DFT results

Compound	Symmetry	System	Theory	Remark	Result
tetragonal ordered Ba<sub>3</sub>Al<sub>0.5</sub>Ga<sub>0.5</sub>O<sub>5</sub>	I-42m, no. 121	-	r²SCAN	-	electronic density of states near the Fermi level (within about 0.4 eV) 0.893 states/eV per atom; maximum zone-centre vibrational frequency of the computational cell 737.5 cm⁻¹; alloy formation enthalpy from the I4/mcm parent compounds Ba<sub>3</sub>AlO<sub>5</sub> and Ba<sub>3</sub>GaO<sub>5</sub> 0.433 meV per atom
orthorhombic ZrHgCu<sub>2</sub>Se<sub>2</sub>Te<sub>2</sub>	Fmm2, no. 42	biaxially strained by +2% in the (100) plane	PBEsol	-	volume per atom 26.8 A^3/atom
V4Rh5	I4/mmm	-	PBEsol	-	enthalpy of formation -0.33 eV atom⁻¹
cubic GaRu<sub>2</sub>Ge	Fm-3m, no. 225	-	r²SCAN	-	CIE 1976 lightness 70; a* -4; CIE b* -11; CIELAB chroma 11
monoclinic Na3LiU2Te6	C2/m, #12	-	r2SCAN+rVV10	-	volume per atom 31.0 A^3/atom
cubic lithium hexahydridoplatinate(IV)	Fm-3m, no. 225	electron transport	r2SCAN with spin–orbit coupling	-	S (900 K, doping 1e+18 cm⁻³) -617 uV/K; S (900 K, doping 1e+19 cm⁻³) -419 uV/K; S (900 K, doping 1e+20 cm⁻³) -227 uV/K; S (900 K, doping 1e+21 cm⁻³) -76 uV/K
beta-Ga2O3	C2/m	In on Ga's site next to N on O's site	HSE06	shallow levels aren't counted	q<sub>min</sub> (most negative stable charge) -1 e
trigonal MnLaSbO<sub>6</sub>	P312, no. 149	-	HSE06+BSE	doubtful	lowest direct exciton binding energy 1.769 eV
ZrNiRuAl	F-43m	-	r²SCAN	-	total magnetic moment per atom 0.16 Bohr magnetons per atom
rhombohedral CuRhBa<sub>2</sub>	R3m, no. 160	-	r2SCAN+rVV10	-	exfoliation energy per unit area 37.2 meV/Å^2; layer exfoliation energy (ΔE<sub>exf</sub>) 154 meV per atom; single-layer electronic density of states at the Fermi energy 0.63 per eV per atom; work function W of the 2D sheet 2.83 eV; M<sub>tot</sub> (monolayer) 0.66 μB per formula unit
tetragonal nickel tantalate (1 0 0) surface	P4<sub>2</sub>/mnm, no. 136	-	r2SCAN+U	-	γ<sub>surf</sub> 1.34 J/m²
Cd4Te3Se	R3m	Li on Cd's site, site 3a at 0 0 0, in the growth that favours it most	r2SCAN+rVV10 with HSE06 band edges	-	defect formation energy at mid-gap 0.30 eV
tetragonal BiAu<sub>2</sub>Pd	P4/mmm, no. 123	-	r²SCAN	-	ε<sub>1</sub> at 633 nm -6.6; imaginary permittivity ε″ at 633 nm 22
rhombohedral AmNaSe<sub>2</sub>	R-3m, no. 166	-	HSE06	-	computed band gap 0.94 eV
monoclinic TiCrAgS<sub>4</sub>	Cm, no. 8	-	r²SCAN	-	energy above hull (E<sub>hull</sub>) 13 meV per atom; cohesive energy of the solid 4.32 eV atom⁻¹; mass density 4.21 g/cc
tetragonal NiCoFe<sub>2</sub>N	P4/mmm, no. 123	-	r²SCAN	-	ε<sub>1</sub> at 633 nm -0.08; imaginary permittivity ε″ at 633 nm 17
chalcopyrite NaPN<sub>2</sub>	-	electron transport	r2SCAN with spin–orbit coupling	-	(S²σ/τ)_max at T = 900 K subject to abs(S) ≥ 100 μV/K 22 ×10¹⁰ W/(m K² s)
monoclinic ZnSr<sub>2</sub>O<sub>2</sub>Cl<sub>2</sub>	C2/m, no. 12	-	MACE-MPA-0 (machine-learned potential)	-	softest optical mode frequency at q = 0 (negative if unstable) 55.48 cm⁻¹
CaAsP	Pm	at 600 K	r²SCAN	-	lattice thermal conductivity κ<sub>L</sub> 2.1 W/m-K; κ<sub>lat</sub> without phonon-isotope scattering 2.1 W/m-K; lattice thermal conductivity at a grain size of 100 nm 1.7 W/m-K; lattice thermal diffusivity 1.1 mm²/s; isochoric volumetric heat capacity 1.87 MJ/(m³ K); heat-capacity-weighted mean anharmonic linewidth relative to frequency (%) 3.8
Hg2Ge2AsP3	C2	Al on Ge's site, in the growth that favours it most	r2SCAN with HSE06 band edges	-	charge-state 0 formation energy (E<sub>F</sub> at the VB maximum) 0.81 eV; charge-state -1 formation energy (E<sub>F</sub> at the VB maximum) 0.81 eV
rhombohedral ordered Sn<sub>0.2</sub>Ge<sub>0.8</sub>Te<sub>0.8</sub>Se<sub>0.2</sub>	R3m, no. 160	Li dopant on a Sn site	a hydrogen-like model (on r2SCAN's band mass)	a hydrogen-like estimate	acceptor energy level E<sub>A</sub> measured from the top of the valence band 0.00 eV; depth of the defect's deepest level from the nearer band edge 0.00 eV
PdCr2O6	Pnnm	-	r2SCAN+U	-	high-frequency edge of the phonon DOS 689 cm⁻¹; highest LO phonon frequency at Γ 689 cm⁻¹; first moment of the normalized phonon density of states 421 cm⁻¹; Debye temp. (from avg. phonon frequency) 807 K; widest phononic band gap 0 cm⁻¹; zero-point energy (ZPE) 78.2 meV per atom
4H-stannic selenide	P6<sub>3</sub>mc, no. 186	-	r2SCAN+rVV10 and r2SCAN	-	max. longitudinal piezo coefficient e 0.07 C/m²; largest longitudinal piezoelectric charge coefficient 3.8 pC/N; largest piezoelectric shear constant d 9.0 pC/N; abs(d<sub>h</sub>) 1.3 pC/N; maximum longitudinal piezoelectric voltage coefficient 30.5 mV m/N; maximum piezoelectric coupling k² for the thickness mode 0.1 %
TiNbTe4	C2/m	no spin	r2SCAN+D4	-	volume per atom 27.5 A^3/atom